Calculated properties

- cubic La4Zn2O [Fd-3m, No. 227], (111)-oriented surface: r2SCAN+rVV10 surface energy 1.14 J/m²